Simulation summary

## Al1 Cr3 Nb2 (space group R-3m), neutral Nb-on-Al antisite, 24 atoms/cell
r²SCAN results
density of states within about 0.4 eV of the Fermi level: 0.644 states/eV per atom

## Fe2Co3Ni2 (space group C2/m), (001) surface, ending in half a plane of Co over Fe
r²SCAN results
work function: 4.04 eV

## Ra2US4 (space group Pbam)
HSE06 results
computed least direct gap: 2.60 eV

## hexagonal boron nitride (0001) grown on ML molybdenum diselenide
r2SCAN+rVV10 results
remark: this method missed its lab check
electronic permittivity of the film along the normal: 2.73

## Ge1 La4 Se2 Te1 (space group P2/m)
r2SCAN+rVV10 results
interband ε2 (0.5 eV): 12
interband ε2 (0.75 eV): 6.3
interband ε2 (1 eV): 3.3
interband ε2 (1.25 eV): 3.6
interband ε2 (1.5 eV): 5.9
interband ε2 (2 eV): 5.9

## Fe1 Nb4 S8 (space group P6$_{3}$/mmc)
r²SCAN results
electrons per atom (filled shells, Fe 3d): 6.2
band centre from the Fermi level (filled shells, Fe 3d): -4.31 eV
electrons per atom (filled shells, Nb 4d): 4.1
electrons per atom (filled shells, S 3p): 4.5
band centre from the Fermi level (filled shells, S 3p): -3.73 eV

## S1 V2 (space group P4/nmm)
vdW-DF3-opt1 results
lowest optical phonon at the zone centre (negative if imaginary): 84.38 cm⁻¹

## K3 O4 V1 (space group I-42m)
r²SCAN results
remark: has imaginary modes
most imaginary phonon frequency: -57 cm-1
highest phonon frequency: 861 cm-1
highest longitudinal phonon frequency at gamma: 861 cm-1

## Fe1 Mo1 Ti2 (space group P4/mmm)
r2SCAN with spin–orbit coupling results
magnetic anisotropy constant: -0.67 MJ/m³

## 4H-SiC, P–O defect pair (P$_{\mathrm{Si}}$–O$_{\mathrm{i}}$)
HSE06 results
metastable transition level above valence band (+1/0): 2.93 eV
metastable transition level below conduction band (+1/0): 0.21 eV
metastable transition level above valence band (0/-1): 1.61 eV
metastable transition level below conduction band (0/-1): 1.53 eV

## Al1 Ba1 Ga1 S4 (space group P4/nbm), at a temperature of 300 K
r2SCAN+rVV10 results
lattice thermal conductivity (a): 2.7 W/(m K)
lattice thermal conductivity (b): 2.7 W/(m K)
lattice thermal conductivity (c): 8.1 W/(m K)

## Ga1 Si2 Zr1 (space group Pmma)
r²SCAN results
energy of formation: -0.47 eV per atom

## Fe1 Mn2 (space group C2/m)
PBEsol results
energy of formation: -0.07 eV per atom

## V2Si2O7 (space group Fd-3m), N substituting for O (next to 2 Si), 1 in 28
PBEsol+DMFT results
largest lasting moment of a d shell in the paramagnet: 1.988 μB
largest instantaneous moment of a d shell: 2.171 μB

## Co9 Hf1 La2 (space group R-3m)
r²SCAN results
magnetisation: 0.76 T
spin polarisation at Fermi level: -53 %

## ZnPb2Sn3Te5Se (space group Cm)
PET-MAD-S 1.6 (machine-learned potential) results
lowest optical phonon at the zone centre (negative if imaginary): 29.54 cm⁻¹

## Be2 C1 O4 (space group R-3)
HSE06 results
computed band gap: 9.32 eV

## Cu1 S2 Sc1 (space group P3m1), H interstitial
DD-RSH-CAM results
transition level above valence band (+1/-1): 1.38 eV
transition level below conduction band (+1/-1): 0.89 eV

## Zn2SnS4 (space group I-42m)
r²SCAN results
remark: signs depend on the cell's orientation
second-harmonic coefficient (d14): -22.9 pm/V

## Mn3 Se4 Tl2 (space group Fmmm)
PBEsol results
remark: not the ground state
net moment: 1.01 μB per atom

## Br8 Ge2 K1 Sb1 (space group P-1)
r2SCAN+rVV10 results
band centre from the valence band top (filled shells, Sb 5s): -8.25 eV
electrons per atom (filled shells, Sb 5p): 2.1
electrons per atom (filled shells, Br 4p): 5.4
band centre from the valence band top (filled shells, Br 4p): -2.42 eV

## SrGe4O9 (space group C2), on the lattice of CaGe4O9
HISS results
computed smallest direct gap: 6.690 eV

## Ag5 La1 (space group F-43m), neutral Ag vacancy (6-fold site), La-rich environment, 24 atoms per supercell
MACE-MPA-0 (machine-learned potential) results
defect formation energy: 0.40 eV

## c-In$_{2}$O$_{3}$, N–H defect pair (N$_{\mathrm{O}}$–H$_{\mathrm{i}}$)
HSE06 results
remark: N_O–H_i(+4) may not be converged
metastable transition level above valence band (+5/+4): 0.28 eV
metastable transition level below conduction band (+5/+4): 2.32 eV

## Hf1 Rh6 Sc5 (space group Cmmm)
r²SCAN results
states at the Fermi level per eV per atom of its element (Sc 3d): 0.34
states at the Fermi level per eV per atom of its element (Hf 5d): 0.43
states at the Fermi level per eV per atom of its element (Rh 4d): 0.44

## B1 Cu1 S1 Se1 (space group I2$_{1}$2$_{1}$2$_{1}$)
r²SCAN results
electronic permittivity: 8.35
ionic permittivity: 1.21
refractive index: 2.89
birefringence: 0.070
reflectance below the gap: 0.236
electronic polarisability: 10.5 Å³ per formula unit

## SrAgScSe3 (space group P21/m), holes
HSE06 with spin–orbit coupling results
highest power factor over relaxation time (300 K): 4.8 ×10¹⁰ W/(m K² s)
highest power factor over relaxation time (600 K): 12 ×10¹⁰ W/(m K² s)
highest power factor over relaxation time (900 K): 18 ×10¹⁰ W/(m K² s)

## Cu1 Fe1 S4 (space group P2/m)
r²SCAN results
reflectance (450 nm): 34 %
reflectance (550 nm): 33 %
reflectance (633 nm): 35 %
reflectance (650 nm): 35 %

## CsGeVI6 (space group C2)
r2SCAN with spin–orbit coupling results
orbital moments (spins along [1 0 0.05], V): -0.068 μB

## C3 Nb1 Ti2 (space group Pnma)
r²SCAN results
plasma frequency: 4.78 eV
rms Fermi velocity: 5.87 ×10⁵ m/s
resistivity times mean free path: 13.2 ×10⁻¹⁶ Ω m²
lowest plasma frequency: 4.43 eV
highest plasma frequency: 5.19 eV
resistivity times mean free path along best axis: 11.5 ×10⁻¹⁶ Ω m²

## B4 Fe3 Nd1 O12 (space group R32)
Boltzmann equation in r2SCAN+U results
remark: without scattering by spins
ratio of the best direction's lattice thermal conductivity to the worst's at 300 K by the Boltzmann equation in r2SCAN+U: 1.16
lattice thermal conductivity in its worst direction at 300 K by the Boltzmann equation in r2SCAN+U: 3.53 W/(m K)
mean lattice thermal conductivity in r2SCAN+U at 300 K: 3.73 W/(m K)

## As1 F3 Pb3 (space group P3m1)
HSE06 with spin-orbit coupling results
share of the conduction edge's spins on one axis in HSE06: 99 %
spin splitting at the conduction edge in HSE06: 115 meV
band gap with spin-orbit coupling in HSE06: 0.41 eV
share of the valence edge's spins on one axis in HSE06: 50 %
spin splitting at the valence edge in HSE06: 28 meV
linear coefficient of the valence edge's spin splitting in HSE06: 0.67 eV Å